Computed values

Hf8C5 [R-3m]
functional: GGA-PBEsol
unit cell volume (hexagonal axes): 585.2 Å³
number of atoms in the cell: 39

tetradymite-type Bi2SeTe2 [R-3m]
functional: PBE+D3(BJ)
conventional cell volume (hexagonal axes, Z = 3): 475.7 Å³

Cd2Mg3ZnO6 [P1]
functional: r2SCAN meta-GGA
unit cell volume (12 atoms): 159.0 Å³

HfSnO4 [P21/c]
functional: GGA-PBEsol
volume of the conventional unit cell: 148.4 Å³
number of formula units Z: 2

2H-LiNbS2 [P63/mmc]
functional: r2SCAN meta-GGA
unit cell volume: 126.8 Å³
number of atoms in the cell: 8
volume per atom: 15.85 Å³

MoPt2Ni [P4/mmm]
functional: HSE12s
unit cell volume (4 atoms): 55.38 Å³

FrZnH3 [P21/c]
functional: r2SCAN meta-GGA
volume of the conventional unit cell: 422.0 Å³
number of atoms in the cell: 20

W5Si2 [R-3m]
functional: r2SCAN meta-GGA
unit cell volume (hexagonal axes): 315.0 Å³
number of formula units Z: 3
volume per atom: 15.00 Å³

ZnS3 [P-4m2]
functional: PET-OMat-S (machine-learned potential)
unit cell volume: 74.57 Å³
number of formula units Z: 1

C4H12Cl6O4Ta2 [P-1]
functional: HSE06+D3
unit cell volume: 389.5 Å³
number of atoms in the cell: 28

Hf2Ir6B [P4/mmm]
functional: r2SCAN meta-GGA
conventional cell volume (9 atoms): 130.8 Å³

FeCoNi [Imm2]
functional: MEAM (force field)
unit-cell volume: 68.19 Å³
number of formula units Z: 2

SnBi2S3 [Immm]
functional: GGA-PBE
volume of the conventional unit cell (Z = 2): 303.8 Å³
volume per atom: 25.32 Å³

BaAlGaSiSe6 [P1]
functional: PET-OMat-S (machine-learned potential)
conventional cell volume (10 atoms): 279.0 Å³

ordered Rb0.5Na0.5TaO3 [Pmm2]
functional: r2SCAN meta-GGA
unit cell volume (10 atoms): 127.4 Å³

ordered Ba0.5Sr0.5IrGe3 [Amm2]
functional: HSE06 hybrid DFT
volume of the unit cell (20 atoms): 412.4 Å³
volume per atom: 20.62 Å³

ordered Zr2.5Ti0.5Zn2 [P4/mmm]
functional: r2SCAN meta-GGA
unit cell volume (10 atoms): 188.9 Å³

BaHgGeTe4 [Ama2]
functional: r²SCAN+rVV10
unit cell volume: 1021 Å³
number of formula units Z: 4

GeSb3 [R-3m]
functional: optB88-vdW
unit cell volume (hexagonal axes): 749.5 Å³
number of formula units Z: 6

Ba2YAlO5 [P21/m]
functional: r2SCAN meta-GGA
volume of the conventional unit cell: 289.1 Å³
number of atoms in the cell: 18
volume per atom: 16.06 Å³

TaIrSi [Pnma]
functional: r2SCAN meta-GGA
unit cell volume (12 atoms): 175.9 Å³

chalcopyrite AgGaS2
functional: r2SCAN meta-GGA
unit cell volume (Z = 4): 344.5 Å³

Sr3NiRu2O9 [P-3c1]
functional: HSE06 hybrid DFT
volume of the conventional unit cell: 360.6 Å³
number of atoms in the cell: 30

UICl2 [Cmcm]
functional: r²SCAN+rVV10
unit cell volume (16 atoms): 448.3 Å³